r²SCAN+rVV10 run on cubic barium magnesium tungstate (110)/rhombohedral bismuth ferrite (11-20) interface finished: work of interfacial separation = 2.36 J/m^2, shortest nearest-neighbour distance across the interface = 2.01 Å, interface dipole (ID) = -0.332 eV
DFT (r2SCAN) run on La2YRh4Ga3 (P-4m2) finished: average Bader volume of La = 22.1 Å^3, average Bader volume of Y = 15.4 Å^3, average Bader volume of Rh = 23.1 Å^3, average Bader volume of Ga = 16.6 Å^3
DFT (r2SCAN) run on Ba6Y6CoPd24Zn8 (Pm-3m) finished: average volume per atom = 20.0 Å3/atom
DFT (r2SCAN) run on CaH4C4O6 (C2221) finished: VB1–VB2 splitting = 0.00 eV